{"formula": "CoNi₂As₄", "sg": "#12", "xc": "r2SCAN", "electrons per atom (filled shells, As 4p)": 3.5, "band centre from the Fermi level (filled shells, As 4p) [eV]": -4.01}
{"formula": "BaZnGaGe₂", "sg": "#119", "xc": "r2SCAN", "electrons per atom (filled shells, Ba 5p)": 6.0, "band centre from the Fermi level (filled shells, Ba 5p) [eV]": -14.22, "electrons per atom (filled shells, Zn 3d)": 10, "band centre from the Fermi level (filled shells, Zn 3d) [eV]": -7.82, "electrons per atom (filled shells, Ga 4s)": 1.3, "band centre from the Fermi level (filled shells, Ga 4s) [eV]": -6.39}
{"formula": "LaY₂Ni₂", "sg": "#15", "xc": "r2SCAN", "electrons per atom (filled shells, Ni 3d)": 8.9, "band centre from the Fermi level (filled shells, Ni 3d) [eV]": -2.02}
{"formula": "La₂MgPd₄Ge₃", "sg": "#115", "xc": "r2SCAN", "electrons per atom (filled shells, La 5d)": 2.1, "band centre from the Fermi level (filled shells, La 5d) [eV]": -2.35, "electrons per atom (filled shells, La 4f)": 0.2, "band centre from the Fermi level (filled shells, La 4f) [eV]": -1.94, "electrons per atom (filled shells, Pd 4d)": 9.3, "band centre from the Fermi level (filled shells, Pd 4d) [eV]": -3.52}